We ran r2SCAN+D3(BJ)-ATM on ordered CdS0.5Se0.5 [Pmmn, #59] and found that its conventional cell volume is 170.7 Å³, its number of atoms in the cell is 8 and its volume per atom is 21.33 Å³. We ran r2SCAN on Li2SiN2 [I4/mmm] and found that its cell volume is 137.2 Å³ and its number of atoms in the cell is 10.